[r2SCAN+U] VOF [Ama2]: switching barrier upper bound = 424 meV/atom
[r2SCAN+U] orthorhombic FeAlO3: switching barrier upper bound = 185 meV/atom, ideal switching field upper bound = 313 MV/cm, non-polar reference's energy above the crystal = 178 meV/atom
[r2SCAN] Ge2ON2 [Cmc21, #36]: switching barrier upper bound = 618 meV/atom, ideal switching field upper bound = 579 MV/cm, non-polar reference's energy above the crystal = 618 meV/atom